crystal & space group & theory & relative mass increase Δm/m$_{0}$ for the first S uptake step [%] \\
\hline
orthorhombic MoFeSi & #62 & DFT-r2SCAN & 23.8 \\